Simulation summary

| crystal | symmetry | functional | remark | result |
|---|---|---|---|---|
| tetragonal gadolinium cobalt nickel boride GdCo2Ni2B4 | No. 105 | r2SCAN | - | unit-cell volume (Z = 2) 176.0 Å³ |
| BaMgAu2Si2 | P-3m1 | r2SCAN | - | unit cell volume 129.7 Å³; number of atoms in the cell 6 |
| CoAgCu3 | Imm2 | EAM (force field) | doubtful: it relaxed to a cell whose proportions differ from the given one's by over 8% | cell volume (10 atoms) 130.9 Å³ |
| orthorhombic intermetallic Ba2Pd5Pt5 | No. 47 | r2SCAN | - | cell volume V (Z = 1) 230.3 Å³ |
| hexagonal aluminum germanide Al3Ge | No. 194 | PBE | - | unit cell volume (Z = 2) 138.3 Å³ |
| C12H16Br2MnN8 | C2/c | r2SCAN+rVV10 | - | conventional cell volume (Z = 4) 1650 Å³; volume per atom 10.58 Å³ |
| BaFe2O4 | Imm2 | r2SCAN+U | - | volume of the unit cell 443.0 Å³; number of atoms in the cell 28 |
| tetragonal bismuth ruthenium oxide BiRuO3 | No. 99 | rev-vdW-DF2 | - | conventional cell volume 64.20 Å³; number of atoms in the cell 5 |